- wurtzite AlN in P63mc, La on Al's site: r²SCAN with HSE06 band edges (remark: further charges may be stable) ZPL (e⁻ capture at q = +1) 4.70 eV, Franck–Condon shift for electron capture at charge +1 0.68 eV, mean energy of the phonons coupled to electron capture by a center of charge +1 69 meV, lower-bound Huang-Rhys factor for capture of an electron by the defect with charge +1 9.9, classical electron capture barrier ΔEb (initial charge +1) 5.97 eV, photoluminescence peak energy for radiative recombination of a conduction-band electron with the defect in charge state +1 4.02 eV
- BiIn3S4 in Cc, S on In's site, site 4a at 0.03 0.39 0.78: r²SCAN+rVV10 with HSE06 band edges (remark: further charges may be stable) no-phonon line energy for hole trapping by the defect in charge state +2 0.63 eV